| compound | space group | case | method | remark | result |
|---|---|---|---|---|---|
| PtCuAl | C2/m | - | r2SCAN | - | Pt-5d N(EF) per eV per Pt atom 0.29; Cu-3d N(EF) per eV per Cu atom 0.13; Al-3p N(EF) per eV per Al atom 0.34 |
| Sn4Pt3Se4 | P1, triclinic | - | r2SCAN | - | average volume per atom 22.8 Å³/atom |
| Sn4Zr3La2 | P2_1/c, monoclinic | Sn-119 Moessbauer spectrometry | r2SCAN | - | site-averaged isomer shift δIS (CaSnO3 or SnO2 reference) 1.80 mm/s |
| Al6GaSb3As4 | R3m | - | HSE06 | doubtful: it includes the strain energy of another functional's geometry | formation energy per atom -0.42 eV atom⁻¹ |
| ordered Cd0.8Zn0.2Se | R3m, rhombohedral | - | r²SCAN+rVV10 | - | energy above hull (E_hull) 18 meV/atom; energy of cohesion 2.78 eV atom⁻¹; density ρ 5.56 g cm⁻³ |
| Hf10C9 | C2/c | - | r2SCAN | - | compression modulus 223 GPa |
| CeOBr | P4/nmm | - | r²SCAN+rVV10 | - | energy above hull (E_hull) 0.0 meV/atom; energy of cohesion 6.12 eV atom⁻¹; density ρ 6.32 g cm⁻³ |
| Zn5Ni6Ta | Cmmm, orthorhombic | - | r2SCAN | - | calculated Eg 0.00 eV |
| ZnTmCsTe3 | Cmcm, orthorhombic | N substitutional on Te (NTe), 8f site at (0, 0.38, 0.55), most favorable growth conditions for the defect | r²SCAN+rVV10 with HSE06 band edges | further charges may be stable | ΔEf(q = +1) with the Fermi energy at the VBM 2.32 eV; ΔEf(q = -1) with the Fermi energy at the VBM 2.54 eV |
| AuPt9Ti2 | P4/mmm, tetragonal | - | r2SCAN | - | average volume per atom 15.3 Å³/atom |
| Ti3VIr | Pm-3m | - | r2SCAN | - | absolute value of the spin moment μS at the V site (SOC included) 1.89 μ_B; spin contribution to the total magnetic moment with SOC 1.30 μB per formula unit |
| Ga8In3Zn3 | Immm, orthorhombic | - | r2SCAN | - | Zn-3d N(EF) per eV per Zn atom 0.012; In-5s N(EF) per eV per In atom 0.15; In-5p N(EF) per eV per In atom 0.27; Ga-4s N(EF) per eV per Ga atom 0.085; Ga-4p N(EF) per eV per Ga atom 0.30 |
| Ir2VNbGe2 | Pm, monoclinic | - | r2SCAN | - | energy above hull (E_hull) 13 meV/atom; energy of cohesion 6.15 eV atom⁻¹; density ρ 10.92 g cm⁻³; formation energy per atom including spin-orbit coupling -0.627 eV atom⁻¹ |
| RbPdAsS4 | I4/mcm | - | r²SCAN+rVV10 | - | in-plane (ab) hole effective mass 4.2 m0; effective hole mass along the crystallographic c axis 1.4 m0 |
| Co4Rh2O9 | P-3c1 | - | r2SCAN | - | compression modulus 267 GPa |
| ordered CdGe0.5Si0.5P2 | I-4, tetragonal | vacancy on the Ge sublattice (VGe) | r²SCAN with HSE06 band edges | - | trap level Et − Ev (3-/4-) 1.67 eV; trap depth Ec − Et (3-/4-) 0.42 eV |
| Bi2HgAgSr2 | P3m1, trigonal | (1,1) superlattice | LDA | - | density of states N(E) averaged over approximately EF ± 0.4 eV 0.411 states/eV per atom |
| a-Zr–O (33.3 at.% Zr and 66.7 at.% O) | - | Ba substitutional on Zr (BaZr), average over sites | HSE06 | this method missed its lab check; a learned potential made the glass | vertical level position in the gap measured from EV, charge change -1 to -2 3.26 eV; -1 → -2 charge transition level below the conduction band bottom, atoms fixed in the relaxed structure of charge state -1 1.95 eV |
| SrGeOS2 | P2_12_12_1, orthorhombic | - | r2SCAN | - | max. phonon frequency 835 cm⁻¹; highest zone-center longitudinal optical phonon frequency 835 cm⁻¹; mean phonon frequency 257 cm⁻¹; Debye temperature θD from the average phonon frequency 493 K; width of the widest forbidden frequency range between phonon bands 172 cm⁻¹; E_ZPE 47.8 meV/atom |
| epsilon-Mg2PO5H | - | - | r2SCAN | - | electron effective mass me* along the a direction 0.47 m0; electron effective mass along [010] 0.49 m0; me* along c 0.51 m0 |
| MoSr3O6 | P2_1/c, monoclinic | free carriers (electrons) | r²SCAN + SOC | - | S (900 K, doping 1e+18 cm⁻³) -754 μV K⁻¹; S (900 K, doping 1e+19 cm⁻³) -556 μV K⁻¹; S (900 K, doping 1e+20 cm⁻³) -359 μV K⁻¹; S (900 K, doping 1e+21 cm⁻³) -172 μV K⁻¹ |
| Ni3Pt2CoSi6 | P4mm, tetragonal | [110] axis strained uniaxially by +1% | PBEsol | - | average volume per atom 12.5 Å³/atom |
| SnCuLaCa | F-43m, cubic | - | r2SCAN | - | bare Drude plasma energy 2.80 eV; lowest-energy plasmon 11.62 eV; total solar absorptance of an opaque surface 47 %; daylight transmittance of a 10 nm film 21 %; mean imaginary part of the interband dielectric function from 800 to 2500 nm 21 |
| InVHfC | P6_3mc, hexagonal | - | r2SCAN | - | magnitude of CQ(V) 0.137 MHz; highest ν_NQR(V) 0.029 MHz; EFG Vzz (In) -22.9 ×10²¹ V/m²; EFG asymmetry parameter η at the In site 0.00; magnitude of CQ(In) 427 MHz; highest ν_NQR(In) 71.2 MHz |